Calculated properties

| Crystal | Space group | Functional | Remark | Result |
|---|---|---|---|---|
| C₁₀H₁₈N₄O₃ | Cmcm, #63 | r2SCAN+rVV10 | - | cell volume V 1123 Å³; number of formula units Z 4 |
| CsDySb2Te5 | Pnma | r2SCAN+rVV10 | - | cell volume V (36 atoms) 1344 Å³ |
| BaCaRuBO₆ | F-43m, #216 | SevenNet-l3i5 (machine-learned potential) | not the ground state | cell volume V (Z = 4) 438.7 Å³ |
| HfZr₇N₈O₄ | Imm2, #44 | HSE06 | - | cell volume V 702.8 Å³; number of atoms in the cell 40 |
| molybdenum (Mo) | I4/mmm, #139 | PBE | - | cell volume V (2 atoms) 32.21 Å³; volume per atom 16.10 Å³ |
| BaCa₂Br₆ | P-31m, #162 | r2SCAN+rVV10 | - | cell volume V (Z = 1) 323.8 Å³; volume per atom 35.98 Å³ |
| high-temperature barium germanate | - | SevenNet-l3i5 (machine-learned potential) | - | cell volume V (20 atoms) 356.2 Å³ |
| NbCu₅ | Cmmm, #65 | r2SCAN+rVV10 | - | cell volume V 150.5 Å³; number of atoms in the cell 12; volume per atom 12.54 Å³ |